Simulation summary

HSE06 with spin–orbit coupling predicts that HgCd₂S₃ (Cmc2₁, #36) has an intrinsic conductivity per unit relaxation time (σ/τ) at T = 900 K of 0.00030 ×10¹⁸ per Ω m s.